r2SCAN+rVV10 run on WTaCsN4 (I-4) finished: magnetic moment = 0.00 μB/formula unit
r²SCAN run on Nb2B3 (Cmcm) finished: net moment per formula unit = 0.00 μB